Calculated properties

| Crystal | Space group | Method | Result |
|---|---|---|---|
| P4/mmm BaNb4O6(001) on Fm-3m TaN(100) | - | r2SCAN+rVV10 | work of separation 3.01 J/m²; shortest distance across 2.14 Å; contact potential 0.517 eV |
| Tl3CeSc2S6 | C2/m | HSE | theoretical least direct gap 2.19 eV |